Simulation summary

compound, symmetry, method, result
Cr3Si-type RhNb3, -, r²SCAN, unit cell volume 136.4 Å³; number of atoms in the cell 8
Ga4PN3, P3m1, PET-OMAD-S (machine-learned potential), cell volume V (8 atoms) 105.8 Å³
Pd2NiTi, Cmcm, r²SCAN, conventional cell volume (32 atoms) 438.1 Å³; volume per atom 13.69 Å³
NbFe4Si2, P42/mnm, r²SCAN, volume of the unit cell 178.1 Å³; number of formula units Z 2